[r2SCAN+rVV10] CuAu-ordered CuInTe2 [P-4m2]: minimum copper–tellurium bond distance d_min = 2.57 angstrom, minimum indium–tellurium bond distance d_min = 2.81 angstrom
[r²SCAN] MnZnGa2 [P4/mmm]: average Bader charge of Mn = 0.49 e, average Bader charge of Zn = -0.05 e, average Bader charge of Ga = -0.22 e
[r²SCAN] Sn2Sr [R-3m, rhombohedral]: 450 nm reflectance = 55 %, 550 nm reflectance = 52 %, 633 nm reflectance = 49 %, 650 nm reflectance = 48 %
[r²SCAN] Sn6InNi4 [I-42m, tetragonal]: spectral width of the hyperbolic regime = 0.00 eV, average interband ε₂ between 800 and 2500 nm = 54
[r2SCAN with HSE06 band edges] Ba(ClO3)2·H2O [C2/c], K on Ba's site, in equilibrium with the phases into which the crystal would decompose (remark: further charges may be stable): charge-state 0 formation energy (E_F at the VB maximum) = 1.60 eV, charge-state -1 formation energy (E_F at the VB maximum) = 3.37 eV
[r2SCAN+rVV10] ThSrNa2S4 [P2/m, monoclinic]: ΔE_hull = 26 meV/atom, atomization energy per atom = 4.89 eV atom⁻¹, theoretical density = 4.13 g cm⁻³, heat of formation with spin-orbit effects included = -2.029 eV atom⁻¹
[r2SCAN-L] Ni3HfSi4 [Pm, monoclinic], (010) in-plane biaxial strain of -1.5%: volume = 14 Å3/atom
[r2SCAN+rVV10 with HSE06 band edges] Ag(001) on ZnWO4(010) (wolframite structure): n-type SBH = 0.49 eV
[PET-MAD-S 1.6 (machine-learned potential)] Al6CuNiPt2 [P3m1, trigonal], neutral Pt interstitial (Pt_i), 30-atom simulation cell, with respect to the elemental phases: formation energy E_f = -1.8 eV
[LDA] SnMgBeSiP4 [I-4, tetragonal]: m_e* = 0.30 mₑ
[r2SCAN+rVV10] C16H21NO2 [P2_1, monoclinic]: hole effective mass along [010] = 5.7 mₑ
[r²SCAN] AlMn3As3 [C222_1, orthorhombic]: theoretical density = 4.69 g cm⁻³, energy above the convex hull of competing phases = 23 meV/atom, atomization energy per atom = 3.59 eV atom⁻¹
[MS1] N2H8AtCl [F-43m, cubic]: E_f = -0.5 eV atom⁻¹
[r²SCAN] Al3ZnLa12 [P4/mmm, tetragonal]: theoretical density = 6.10 g cm⁻³
[GGA-PBEsol] Ga2In2As3Sb [P3m1, trigonal], (0001) in-plane biaxial strain of -0.5%: softest optical mode frequency at q = 0 (negative if unstable) = 27.12 cm-1
[HSE] CrGaSe3 [P2_1/m, monoclinic]: calculated direct band gap = 1.53 eV
[HSE] CsCuPTeSe2 [P21/c]: calculated direct band gap = 2.20 eV, calculated E_gap with SO coupling = 1.94 eV
[r2SCAN+rVV10] Y3LaSe4 [Pm-3m, cubic]: interband ε_2 at 3 eV = 1.4, interband ε_2 at 5 eV = 6.2
[r²SCAN] Gd2P3N7 [P-42_1m, tetragonal]: E_f = -1.3 eV atom⁻¹
[r²SCAN] SrSi7P10 [P1, triclinic]: wavenumber of the most intense Raman band = 291 cm-1, area % of the strongest Raman peak = 21, differential Raman cross section per unit volume of the strongest line = 4700 ×10⁻⁹ per cm per sr, Raman scattering efficiency dS/dΩ summed over all modes = 22000 ×10⁻⁹ per cm per sr, average high-frequency dielectric constant ε_∞ = 10.17
[r2SCAN+U] Mn3NbO8 [Cc]: E_f = -2.1 eV atom⁻¹
[r²SCAN] Bi2AgPd8 [C2/m, monoclinic]: 450 nm reflectance = 57 %, 550 nm reflectance = 59 %, 633 nm reflectance = 62 %, 650 nm reflectance = 62 %
[HSE] SrHfxZr1−xO3 (x = 0.875) [I4/mcm, tetragonal], disordered solid solution (remark: The cell didn't keep the structure that is given, since the atoms of one kind of site moved 0.35 Å together, so its values are those of a distorted form): calculated E_gap with SO coupling = 5.57 eV, calculated direct band gap = 5.86 eV
[HSE06+SOC] copper zinc silicon sulfide (Cu2ZnSiS4) [Pmn2_1, orthorhombic], electrons in the conduction band: peak thermoelectric power factor per relaxation time at 300 K = 10 ×10¹⁰ W/(m K² s), peak thermoelectric power factor per relaxation time at 600 K = 31 ×10¹⁰ W/(m K² s), peak thermoelectric power factor per relaxation time at 900 K = 55 ×10¹⁰ W/(m K² s)
[r²SCAN] CaSr3N2Cl2 [Cm, monoclinic]: ΔE_hull = 13 meV/atom, atomization energy per atom = 4.16 eV atom⁻¹, theoretical density = 3.79 g cm⁻³
[HSE] zircon-type holmium orthovanadate(100) surface, O termination above HoVO2, from the bulk band edges (remark: 4f levels left out): valence band maximum below the vacuum level = 8.8 eV
[r²SCAN] Sc3Zr3NiTe2 [P-62m]: 450 nm reflectance = 45 %, 550 nm reflectance = 44 %, 633 nm reflectance = 51 %, 650 nm reflectance = 52 %
[r2SCAN with HSE06 band edges] 4H-silicon carbide [P6_3mc, hexagonal], substitutional W on the C site (W_C), Wyckoff 2b, x = 1/3, y = 2/3, z = 0.44, at the chemical potential limit most favourable to the defect (remark: further charges may be stable): charge-state +3 formation energy (E_F at the VB maximum) = 5.57 eV, charge-state +2 formation energy (E_F at the VB maximum) = 6.29 eV, charge-state +1 formation energy (E_F at the VB maximum) = 7.60 eV, charge-state 0 formation energy (E_F at the VB maximum) = 9.48 eV, charge-state -1 formation energy (E_F at the VB maximum) = 12.48 eV, charge-state -2 formation energy (E_F at the VB maximum) = 15.81 eV
[r²SCAN] IrSbTe [Pca2_1, orthorhombic]: ΔE_hull = 0.0 meV/atom, atomization energy per atom = 4.46 eV atom⁻¹, theoretical density = 10.94 g cm⁻³, heat of formation with spin-orbit effects included = -0.463 eV atom⁻¹; vs measured: IrSbTe (pyrite type, P213): density = 11.2 g/cm³ (298 K, ordered, X-ray density)
[v2-sregTM] In2Zn [I4/mcm, tetragonal]: D(E) averaged from about 0.2 eV below to about 0.2 eV above E_F = 0.370 states/eV per atom
[GGA-PBEsol] B1 barium monoxide, ε_biax = +1% in the (001) plane, all other strains zero (remark: doubtful: two programs disagree under PBEsol): softest optical mode frequency at q = 0 (negative if unstable) = 67.52 cm-1
[HSE] K3CaY3Te7 [P3m1]: calculated direct band gap = 1.57 eV, calculated E_gap with SO coupling = 0.85 eV